Calculated properties

We ran r2SCAN with HSE06 band edges on Eu substituting for K in K2SnN6H12 (R-3, no. 148) (remark: further charges may be stable) and found that its transition level ε(+/2+) measured from the VBM is 0.91 eV, its transition level ε(+/2+) measured down from the CBM is 2.93 eV, its transition level ε(0/+) measured from the VBM is 3.67 eV and its donor ionization energy (0/+) is 0.17 eV.

When F substituting for O in inverse spinel Ga2MgO4 (Imma, no. 74) (Wyck. 8h, x/a = 0, y/b = 0.01, z/c = 0.24) is calculated with r2SCAN with HSE06 band edges, the transition level ε(0/+) measured from the VBM is 4.51 eV and the donor ionization energy (0/+) is 0.04 eV.

We ran r2SCAN with HSE06 band edges on Li on Mg's site in MgSeO4 (Pnma) and found that its acceptor ionization energy (-/0) is 1.76 eV and its transition level ε(-/0) measured down from the CBM is 3.86 eV.

We ran r2SCAN with HSE06 band edges on Ti on Nb's site in baddeleyite-type NbON (P21/c) and found that its acceptor ionization energy (-/0) is 0.59 eV and its transition level ε(-/0) measured down from the CBM is 2.17 eV.

We ran HSE on Te on Sb's site in SbAsSe3 (Pnma) and found that its transition level ε(-/+) measured from the VBM is 0.70 eV and its transition level ε(-/+) measured down from the CBM is 0.23 eV.

When an O vacancy defect in Y2SrO4 (Cmcm, no. 63) (on the 4c site with fractional coordinates (0, 0.45, 0.25)) is calculated with HSE (remark: further charges may be stable), the transition level ε(+/2+) measured from the VBM is 2.94 eV, the transition level ε(+/2+) measured down from the CBM is 1.76 eV, the transition level ε(0/+) measured from the VBM is 4.44 eV and the donor ionization energy (0/+) is 0.26 eV.

When a native Al interstitial in AlGaP2 (R3m, no. 160) is calculated with r2SCAN with HSE06 band edges (remark: further charges may be stable), the transition level ε(0/+) measured from the VBM is 2.21 eV and the donor ionization energy (0/+) is 0.05 eV.

We ran HSE on Y substituting for Ta in amorphous O71.43Ta28.57 (avg. over sites) (remark: this method failed its lab check; a learned potential made the glass) and found that its acceptor ionization energy (-/0) is 2.39 eV, its transition level ε(-/0) measured down from the CBM is 2.49 eV, its transition level ε(2-/-) measured from the VBM is 1.31 eV, its transition level ε(2-/-) measured down from the CBM is 3.58 eV, its transition level ε(2-/0) measured from the VBM is 1.85 eV and its transition level ε(2-/0) measured down from the CBM is 3.03 eV.

We ran r2SCAN+rVV10 with HSE06 band edges on S substituting for Br in Rb2OHBr (P2_1/m, no. 11) and found that its transition level ε(0/+) measured from the VBM is 0.81 eV, its donor ionization energy (0/+) is 4.24 eV, its acceptor ionization energy (-/0) is 2.39 eV and its transition level ε(-/0) measured down from the CBM is 2.66 eV.

We ran r²SCAN on a defect pair of Si substituting for Zr and Si substituting for Zr in monoclinic ZrO2 (remark: a level of Si_Zr–Si_Zr may be missing) and found that its transition level ε(0/+) measured from the VBM is 0.32 eV.

When a C vacancy defect in B2CS (I-42d, no. 122) is calculated with HSE (remark: further charges may be stable), the transition level ε(0/2+) measured from the VBM is 0.95 eV, the transition level ε(0/2+) measured down from the CBM is 1.27 eV, the acceptor ionization energy (-/0) is 1.87 eV, the transition level ε(-/0) measured down from the CBM is 0.35 eV, the transition level ε(2-/-) measured from the VBM is 2.15 eV and the transition level ε(2-/-) measured down from the CBM is 0.07 eV.

We ran HSE on a Ge vacancy defect in Be2Ge2As3P (C2, no. 5) (remark: further charges may be stable) and found that its transition level ε(0/+) measured from the VBM is 0.19 eV and its donor ionization energy (0/+) is 1.14 eV.

When Mg on Ga's site in hexagonal Ga2S3 (P61) (site 6a at 0.01 0.33 0) is calculated with r2SCAN with HSE06 band edges, the acceptor ionization energy (-/0) is 0.83 eV and the transition level ε(-/0) measured down from the CBM is 2.09 eV.

We ran HSE on Os substituting for Ti in amorphous O66.67Ti33.33 (avg. over sites) (remark: this method failed its lab check; a learned potential made the glass) and found that its transition level ε(2-/-) measured from the VBM is 3.52 eV, its transition level ε(2-/-) measured down from the CBM is 0.72 eV, its transition level ε(2-/0) measured from the VBM is 3.40 eV and its transition level ε(2-/0) measured down from the CBM is 0.84 eV.

We ran r2SCAN+rVV10 with HSE06 band edges on S on W's site in 3R-WS2 (R3m) and found that its acceptor ionization energy (-/0) is 0.75 eV, its transition level ε(-/0) measured down from the CBM is 0.86 eV, its transition level ε(2-/-) measured from the VBM is 1.30 eV and its transition level ε(2-/-) measured down from the CBM is 0.31 eV.

When Si vacancy in clinoenstatite (MgSiO3) (P21/c) (site 4e at 0.46 0.16 0.25) is calculated with r2SCAN with HSE06 band edges (remark: further charges may be stable), the transition level ε(+/2+) measured from the VBM is 0.59 eV, the transition level ε(+/2+) measured down from the CBM is 6.14 eV, the transition level ε(0/+) measured from the VBM is 1.76 eV, the donor ionization energy (0/+) is 4.96 eV, the transition level ε(4-/3-) measured from the VBM is 4.00 eV and the transition level ε(4-/3-) measured down from the CBM is 2.72 eV.